formula; space group; method; elastic constant (C44) [GPa]; elastic constant (C55) [GPa]; elastic constant (C66) [GPa]; elastic constant (C15) [GPa]; elastic constant (C25) [GPa]; elastic constant (C35) [GPa]
Pd5Se2; C2/c; r2SCAN; 37.1; 23.2; 29.1; -2.5; 17.9; 8.4